Computed values

When NaCu3Te2 (R-3m) is calculated with r2SCAN+rVV10, the ΔHf is -0.3 eV per atom.
We ran r2SCAN+rVV10 on PtSe2 (platinum diselenide) (R-3m) and found that its ΔHf is -0.4 eV per atom.
When Cu3In2GaSe6 (C2) is calculated with MACE-MPA-0 (machine-learned potential), the ΔHf is -0.5 eV per atom.
When Ga2B5N6P (R3m) is calculated with r2SCAN+SOC, the ΔHf is -0.5 eV per atom.
We ran DFT-r2SCAN on ZnC4H4SeS3 (P1) and found that its ΔHf is -0.1 eV per atom.
When La2Ge2Se (R-3m) is calculated with GAM, the ΔHf is -0.9 eV per atom.
We ran DFT-r2SCAN on Ti2NbZnB4 (P-6m2) and found that its ΔHf is -0.8 eV per atom.
When PdPtNi2Ge2 (P21/m) (2 + 2 superlattice) is calculated with LAK (remark: doubtful: it includes the strain energy of another functional's geometry), the ΔHf is -0.3 eV per atom.